{"compound": "PdPt7", "space_group": "Fm-3m, no. 225", "system": "+0.75% equibiaxial strain in (001)", "method": "PBEsol+DMFT", "electronic heat capacity coefficient γ [mJ/(mol K²)]": 35.376}
{"compound": "Ni2AuZn3", "space_group": "P4/mmm", "method": "r2SCAN", "energy above hull [meV/atom]": 21, "cohesive energy [eV/atom]": 3.08, "states at Fermi level [per eV per atom]": 0.36, "unenhanced Sommerfeld coefficient [mJ/(mol K²)]": 5.04, "density [g/cm³]": 10.89, "formation energy with spin-orbit coupling [eV/atom]": -0.230}
{"compound": "Ru4Hf3Ge", "space_group": "Pmmm, no. 47", "method": "r2SCAN", "energy above hull [meV/atom]": 51, "cohesive energy [eV/atom]": 6.75, "states at Fermi level [per eV per atom]": 0.09, "unenhanced Sommerfeld coefficient [mJ/(mol K²)]": 1.68, "density [g/cm³]": 13.12, "formation energy with spin-orbit coupling [eV/atom]": -0.735}
{"compound": "IrCo3Si4", "space_group": "R3", "method": "PBEsol+DMFT", "electronic heat capacity coefficient γ [mJ/(mol K²)]": 3.432}
{"compound": "Co2Nb", "space_group": "P6_3/mmc, no. 194", "method": "PBEsol+DMFT", "electronic heat capacity coefficient γ [mJ/(mol K²)]": 17.427, "experiment": "Co2Nb (MgCu2 type, Fd-3m): Sommerfeld coefficient 18.9 mJ/(mol K²)"}
{"compound": "GaIrRuV", "space_group": "F-43m, no. 216", "system": "(1 1 0) slab, 6.4-Å-thick slab", "method": "PBEsol+DMFT", "electronic heat capacity coefficient γ [mJ/(mol K²)]": 4.252}
{"compound": "OsCrTa2", "space_group": "P4/mmm, no. 123", "method": "PBEsol+DMFT", "electronic heat capacity coefficient γ [mJ/(mol K²)]": 4.260}
{"compound": "B20 MnSi", "system": "uniaxial [001] strain of +0.5%", "method": "PBEsol+DMFT", "electronic heat capacity coefficient γ [mJ/(mol K²)]": 11.074, "experiment": "unstrained MnSi (B20, P213): Sommerfeld coefficient 36 mJ/(mol K²) (helical magnetic state)"}
{"compound": "Sn2Rh", "space_group": "Cmce, no. 64", "system": "uniaxial [100] strain of -1%", "method": "PBEsol+DMFT", "electronic heat capacity coefficient γ [mJ/(mol K²)]": 2.106}
{"compound": "Ag2CdPd4", "space_group": "Immm, no. 71", "method": "PBEsol+DMFT", "electronic heat capacity coefficient γ [mJ/(mol K²)]": 7.091}
{"compound": "Cs3BAs2", "space_group": "C2/c", "method": "r2SCAN+rVV10", "isochoric heat capacity (50 K) [J/(mol K)]": 91.2, "isochoric heat capacity (100 K) [J/(mol K)]": 114.6, "isochoric heat capacity (200 K) [J/(mol K)]": 130.8, "isochoric heat capacity (298 K) [J/(mol K)]": 137.4, "isochoric heat capacity (600 K) [J/(mol K)]": 145.2, "isochoric heat capacity (1000 K) [J/(mol K)]": 147.6}
{"compound": "Co2NiGa3", "space_group": "P-3m1", "system": "(10-10) surface, 3.5 Å film", "method": "PBEsol+DMFT", "electronic heat capacity coefficient γ [mJ/(mol K²)]": 59.316}
{"compound": "Ga2Co3Ge", "space_group": "Cmmm, no. 65", "system": "+1.2% [100]/[001] shear strain", "method": "PBEsol+DMFT", "electronic heat capacity coefficient γ [mJ/(mol K²)]": 33.138}
{"compound": "Ta2PdSe4S2", "space_group": "C2/m", "method": "r2SCAN+rVV10", "energy above hull [meV/atom]": 0.0, "cohesive energy [eV/atom]": 5.09, "states at Fermi level [per eV per atom]": 0.14, "unenhanced Sommerfeld coefficient [mJ/(mol K²)]": 2.88, "density [g/cm³]": 7.26, "formation energy with spin-orbit coupling [eV/atom]": -0.853}
{"compound": "InRu3Mg2", "space_group": "Cmmm, no. 65", "method": "PBEsol+DMFT", "electronic heat capacity coefficient γ [mJ/(mol K²)]": 29.526}
{"compound": "NbV2C2", "space_group": "R-3m", "method": "PBEsol+DMFT", "electronic heat capacity coefficient γ [mJ/(mol K²)]": 7.470}
{"compound": "SnVTa", "space_group": "Imma, no. 74", "method": "PBEsol+DMFT", "electronic heat capacity coefficient γ [mJ/(mol K²)]": 7.155}
{"compound": "GaNb2Ti2C3", "space_group": "P6_3/mmc, no. 194", "method": "r2SCAN", "energy above hull [meV/atom]": 35, "cohesive energy [eV/atom]": 6.77, "states at Fermi level [per eV per atom]": 0.58, "unenhanced Sommerfeld coefficient [mJ/(mol K²)]": 10.88, "density [g/cm³]": 6.47}
{"compound": "Sn4Pd3IrCa2", "space_group": "P-4m2, no. 115", "method": "r2SCAN", "energy above hull [meV/atom]": 36, "cohesive energy [eV/atom]": 4.30, "states at Fermi level [per eV per atom]": 0.42, "unenhanced Sommerfeld coefficient [mJ/(mol K²)]": 9.9, "density [g/cm³]": 8.10, "formation energy with spin-orbit coupling [eV/atom]": -0.633}
{"compound": "Ca6Te5", "space_group": "C2/m, no. 12", "method": "r2SCAN+rVV10", "isochoric heat capacity (50 K) [J/(mol K)]": 117, "isochoric heat capacity (100 K) [J/(mol K)]": 208, "isochoric heat capacity (200 K) [J/(mol K)]": 254, "isochoric heat capacity (298 K) [J/(mol K)]": 265, "isochoric heat capacity (600 K) [J/(mol K)]": 272, "isochoric heat capacity (1000 K) [J/(mol K)]": 274}
{"compound": "AlCo5O8", "space_group": "R-3m, no. 166", "method": "r2SCAN+U", "vibrational entropy (50 K) [J/(mol K)]": 4, "vibrational entropy (100 K) [J/(mol K)]": 28, "vibrational entropy (200 K) [J/(mol K)]": 106, "vibrational entropy (298 K) [J/(mol K)]": 188, "vibrational entropy (600 K) [J/(mol K)]": 385, "vibrational entropy (1000 K) [J/(mol K)]": 553}
{"compound": "Cu2GdO4", "space_group": "C2/c, no. 15", "method": "r2SCAN", "isochoric heat capacity (50 K) [J/(mol K)]": 19.6, "isochoric heat capacity (100 K) [J/(mol K)]": 55.3, "isochoric heat capacity (200 K) [J/(mol K)]": 108.5, "isochoric heat capacity (298 K) [J/(mol K)]": 136.5, "isochoric heat capacity (600 K) [J/(mol K)]": 163.1, "isochoric heat capacity (1000 K) [J/(mol K)]": 170.1}
{"compound": "BaPtCuBi2", "space_group": "P21/m", "method": "r2SCAN+rVV10", "energy above hull [meV/atom]": 50, "cohesive energy [eV/atom]": 4.07, "states at Fermi level [per eV per atom]": 0.37, "unenhanced Sommerfeld coefficient [mJ/(mol K²)]": 4.35, "density [g/cm³]": 10.56, "formation energy with spin-orbit coupling [eV/atom]": -0.511}
{"compound": "ZnHf2N", "space_group": "Cmcm, no. 63", "system": "element: Zn", "method": "r2SCAN, harmonic", "ratio of the lowest phonon gap's upper edge to its lower (1 if there is no gap) by r2SCAN": 2.04, "zero-point energy by r2SCAN [meV per atom]": 43.0, "vibrational entropy at 298 K by r2SCAN [J/(mol K)]": 120.0, "mean frequency of Zn's vibrations by r2SCAN [cm⁻¹]": 148, "mean force constant of Zn by r2SCAN [N/m]": 94}
{"compound": "InMgCa2", "space_group": "Fm-3m, no. 225", "method": "r2SCAN", "energy above hull [meV/atom]": 4, "cohesive energy [eV/atom]": 2.44, "states at Fermi level [per eV per atom]": 0.46, "unenhanced Sommerfeld coefficient [mJ/(mol K²)]": 4.36, "density [g/cm³]": 3.14}
{"compound": "Ir3Sc5", "space_group": "C2/m, no. 12", "method": "r2SCAN", "energy above hull [meV/atom]": 29, "cohesive energy [eV/atom]": 6.08, "states at Fermi level [per eV per atom]": 0.66, "unenhanced Sommerfeld coefficient [mJ/(mol K²)]": 12.48, "density [g/cm³]": 8.63, "formation energy with spin-orbit coupling [eV/atom]": -0.881}
{"compound": "cubic Laves phase Mn2U", "method": "r2SCAN", "energy above hull [meV/atom]": 121, "cohesive energy [eV/atom]": 3.93, "states at Fermi level [per eV per atom]": 1.01, "unenhanced Sommerfeld coefficient [mJ/(mol K²)]": 7.17, "density [g/cm³]": 11.81, "formation energy with spin-orbit coupling [eV/atom]": 0.018, "experiment": "density 12.57 g/cm³ (C15)"}
{"compound": "MoO3", "space_group": "P63", "method": "r2SCAN", "vibrational entropy (100 K) [J/(mol K)]": 16.4, "vibrational entropy (200 K) [J/(mol K)]": 45.6, "vibrational entropy (298 K) [J/(mol K)]": 71.2, "vibrational entropy (600 K) [J/(mol K)]": 128.4, "vibrational entropy (1000 K) [J/(mol K)]": 176.0, "experiment": "MoO3 (Pnma): standard entropy 18.68 cal/(mol K) (298 K)"}
{"compound": "RuFeSb4", "space_group": "P2/m, no. 10", "method": "r2SCAN", "energy above hull [meV/atom]": 44, "cohesive energy [eV/atom]": 3.62, "states at Fermi level [per eV per atom]": 0.24, "unenhanced Sommerfeld coefficient [mJ/(mol K²)]": 3.36, "density [g/cm³]": 8.44, "formation energy with spin-orbit coupling [eV/atom]": -0.097}
{"compound": "Sc4HfZr3", "space_group": "Pmn21", "method": "r2SCAN", "cohesive energy [eV/atom]": 4.94, "states at Fermi level [per eV per atom]": 1.22, "unenhanced Sommerfeld coefficient [mJ/(mol K²)]": 22.96, "density [g/cm³]": 5.50, "formation energy with spin-orbit coupling [eV/atom]": 0.006}
{"compound": "Sn", "space_group": "P6_3/mmc, no. 194", "method": "r2SCAN", "energy above hull [meV/atom]": 247, "cohesive energy [eV/atom]": 3.01, "states at Fermi level [per eV per atom]": 0.53, "unenhanced Sommerfeld coefficient [mJ/(mol K²)]": 1.26, "density [g/cm³]": 7.26, "formation energy with spin-orbit coupling [eV/atom]": 0.253, "experiment": "Sn (I41/amd): cohesive energy 3.12 eV per atom (0 K); Sn (grey, Fd-3m): formation enthalpy -2.09 kJ/mol (298 K, relative to white Sn); Sn (β (white), I41/amd): Sommerfeld coefficient 1.78 mJ/(mol K²), density 7290 kg/m³ (293 K)"}
{"compound": "CsGa3Se2O6F6", "space_group": "P6_3mc, no. 186", "method": "r2SCAN", "isochoric heat capacity (50 K) [J/(mol K)]": 76, "isochoric heat capacity (100 K) [J/(mol K)]": 167, "isochoric heat capacity (200 K) [J/(mol K)]": 292, "isochoric heat capacity (298 K) [J/(mol K)]": 355, "isochoric heat capacity (600 K) [J/(mol K)]": 419, "isochoric heat capacity (1000 K) [J/(mol K)]": 437}